| compound | symmetry | method | result |
|---|---|---|---|
| 2H-SiC | P63mc | PW91 | conventional cell volume (4 atoms) 42.71 Å³ |
| paraelectric LiNbO3 | R-3c | MACE-MPA-0 (machine-learned potential) | conventional cell volume (hexagonal axes, 30 atoms) 334.9 Å³ |
| SiO2 | Fd-3m | DFT-LDA | conventional cell volume (Z = 8) 402.7 Å³; volume per atom 16.78 Å³ |
| Zn2Rb3CsH8 | P-3m1 | r2SCAN meta-GGA | conventional cell volume 300.6 Å³; number of formula units Z 1 |